Formula	Symmetry	System	Method	Remark	Result
BaAu2GaAl	I-4m2, no. 119	neutral interstitial H, pure-element reservoirs, 25-atom supercell	MACE-MPA-0 (machine-learned potential)	-	defect formation energy -0.10 eV
Sr2Pt2Al	Fdd2, no. 43	-	r²SCAN	-	resistivity times mean free path along worst axis 42.6 ×10⁻¹⁶ Ω m²
La2Cl5	P21/m, no. 11	-	r²SCAN+rVV10	-	calculated least direct gap 0.95 eV
ordered Rb0.25Na0.75NO3	R32, no. 155	-	r²SCAN	-	quadrupole coupling size (Na) 0.548 MHz; highest NQR line (Na) 0.295 MHz
CsAgPbF6	P312	-	GGA-PBEsol	doubtful	mean electronic relative permittivity 2.383; long-wavelength refractive index (mean over directions) 1.544
Na2Ca3Ta2O9	R32	-	r²SCAN	-	electron Frohlich coupling 3.20; electron polaron binding 192 meV; electron polaron mass 1.6 m_e; hole Frohlich coupling 6.47; mean longitudinal polar phonon 57 meV
ordered CdSn0.5Si0.5As2	I-4, no. 82	vacant As site, under the most favorable growth conditions for the defect	r²SCAN+rVV10 with HSE06 band edges	-	formation energy with Fermi level at valence band top (charge +3) 2.00 eV; formation energy with Fermi level at valence band top (charge +2) 1.67 eV; formation energy with Fermi level at valence band top (charge +1) 1.31 eV; formation energy with Fermi level at valence band top (charge 0) 1.84 eV; formation energy with Fermi level at valence band top (charge -1) 2.41 eV; formation energy with Fermi level at valence band top (charge -2) 3.79 eV
SrMg2La	Fm-3m, no. 225	-	SOGGA	-	density of states within about 0.2 eV of the Fermi level 1.085 states/eV per atom; mean Fermi velocity 2.994 10⁵ m/s; shear modulus (Hill average) 18.21 GPa; Young's modulus (Hill average) 45.14 GPa; elastic constant C11 40.26 GPa; elastic constant C12 23.11 GPa
Re3SnS4Te4	R3m	As substituting for Te (next to 2 Re and 1 Sn), 1 in 16	GGA-PBEsol	-	density of states within about 0.4 eV of the Fermi level 0.404 states/eV per atom
La2Pd3PtZn4	P-4m2, no. 115	-	r²SCAN	-	plasma frequency 4.25 eV; rms Fermi velocity 5.28 ×10⁵ m/s; resistivity times mean free path 15.2 ×10⁻¹⁶ Ω m²; lowest plasma frequency 3.63 eV; highest plasma frequency 4.53 eV; resistivity times mean free path along best axis 13.3 ×10⁻¹⁶ Ω m²
La2MnRh3Ge4	P-4m2, no. 115	-	r²SCAN	-	quadrupole coupling size (Mn) 7.68 MHz; highest NQR line (Mn) 2.09 MHz
a-AlSiON (23.4 at.% Al, 17.7 at.% Si, 36 at.% O and 23 at.% N)	-	-	r²SCAN	a learned potential made the glass	formation energy -2.235 eV/atom